Simulation summary

orthorhombic antiperovskite Ca$_{3}$GeO (No. 62) / r²SCAN shifted to the HSE06 gap / calculated onset–gap separation (E$_{onset}$ − E$_{gap}$): 0.02 eV / direct absorption onset at α = 10 μm⁻¹: 1.29 eV / α at 589 nm (direct transitions only): 24 per μm / theoretical maximum power conversion efficiency of a 0.5 μm thick solar cell from direct absorption: 22.4 %
Na$_{2}$Sc$_{2}$PaS$_{6}$ (No. 12) / r²SCAN shifted to the HSE06 gap / calculated onset–gap separation (E$_{onset}$ − E$_{gap}$): 0.05 eV / direct absorption onset at α = 10 μm⁻¹: 1.87 eV / α at 589 nm (direct transitions only): 3.5 per μm / theoretical maximum power conversion efficiency of a 0.5 μm thick solar cell from direct absorption: 26.0 %
KTl$_{2}$GaI$_{4}$ (No. 10) / r²SCAN+rVV10 shifted to the HSE06 gap / calculated onset–gap separation (E$_{onset}$ − E$_{gap}$): 0.20 eV / direct absorption onset at α = 10 μm⁻¹: 3.39 eV / α at 589 nm (direct transitions only): 0.00 per μm / theoretical maximum power conversion efficiency of a 0.5 μm thick solar cell from direct absorption: 8.4 %
LaCuMgFeO$_{6}$ (No. 7) / r²SCAN+U shifted to the HSE06 gap / calculated onset–gap separation (E$_{onset}$ − E$_{gap}$): 0.02 eV / direct absorption onset at α = 10 μm⁻¹: 1.51 eV / α at 589 nm (direct transitions only): 40 per μm / theoretical maximum power conversion efficiency of a 0.5 μm thick solar cell from direct absorption: 32.2 %
Na2In2TeS3 (C2) / r²SCAN+rVV10 shifted to the HSE06 gap / calculated onset–gap separation (E$_{onset}$ − E$_{gap}$): 0.09 eV / direct absorption onset at α = 10 μm⁻¹: 3.67 eV / α at 589 nm (direct transitions only): 0.00 per μm / theoretical maximum power conversion efficiency of a 0.5 μm thick solar cell from direct absorption: 6.5 %
BiTeI (P3m1) / r²SCAN shifted to the HSE06 gap+SOC / calculated onset–gap separation (E$_{onset}$ − E$_{gap}$): 0.02 eV / direct absorption onset at α = 10 μm⁻¹: 1.25 eV / α at 589 nm (direct transitions only): 29 per μm / theoretical maximum power conversion efficiency of a 0.5 μm thick solar cell from direct absorption: 16.8 %
PdPTe (Pbcn) / r²SCAN+rVV10 shifted to the HSE06 gap / calculated onset–gap separation (E$_{onset}$ − E$_{gap}$): 0.36 eV / direct absorption onset at α = 10 μm⁻¹: 1.66 eV / α at 589 nm (direct transitions only): 43 per μm / theoretical maximum power conversion efficiency of a 0.5 μm thick solar cell from direct absorption: 24.0 %
RbZnNpTe$_{3}$ (No. 63) / r²SCAN+rVV10 shifted to the HSE06 gap / calculated onset–gap separation (E$_{onset}$ − E$_{gap}$): 0.17 eV / direct absorption onset at α = 10 μm⁻¹: 2.53 eV / α at 589 nm (direct transitions only): 8.0 per μm / theoretical maximum power conversion efficiency of a 0.5 μm thick solar cell from direct absorption: 26.5 %
Cs$_{4}$RbKBi$_{2}$ (No. 187) / r²SCAN+rVV10 shifted to the HSE06 gap / calculated onset–gap separation (E$_{onset}$ − E$_{gap}$): 0.39 eV / direct absorption onset at α = 10 μm⁻¹: 1.53 eV / α at 589 nm (direct transitions only): 17 per μm / theoretical maximum power conversion efficiency of a 0.5 μm thick solar cell from direct absorption: 7.9 %
Bi$_{2}$S$_{2}$BrCl (No. 25) / r²SCAN shifted to the HSE06 gap+SOC / calculated onset–gap separation (E$_{onset}$ − E$_{gap}$): 0.26 eV / direct absorption onset at α = 10 μm⁻¹: 1.81 eV / theoretical maximum power conversion efficiency of a 0.5 μm thick solar cell from direct absorption: 23.4 %
SeS (No. 19) / r²SCAN+rVV10 shifted to the HSE06 gap / calculated onset–gap separation (E$_{onset}$ − E$_{gap}$): 0.21 eV / direct absorption onset at α = 10 μm⁻¹: 2.84 eV / α at 589 nm (direct transitions only): 0.00 per μm / theoretical maximum power conversion efficiency of a 0.5 μm thick solar cell from direct absorption: 14.6 %
SrIrTeO$_{6}$ (No. 163) / r²SCAN shifted to the HSE06 gap / calculated onset–gap separation (E$_{onset}$ − E$_{gap}$): 0.03 eV / direct absorption onset at α = 10 μm⁻¹: 1.86 eV / α at 589 nm (direct transitions only): 20 per μm / theoretical maximum power conversion efficiency of a 0.5 μm thick solar cell from direct absorption: 22.1 %